Computed values

| crystal | symmetry | theory | F_vib(300 K, SCPH, r2SCAN-corrected MLIP) [meV per atom] | volume at room temperature from SCPH with an r2SCAN-corrected machine-learned potential [Å^3/atom] | degree of anharmonicity at room temperature (SCPH, machine-learned potential corrected to r2SCAN) |
|---|---|---|---|---|---|
| Li4CaP2 | R-3m, rhombohedral | self-consistent phonons (a learned potential corrected by r2SCAN, on DFT's structure as the potential relaxed it when warm) | 22.8 | 16.93 | 0.233 |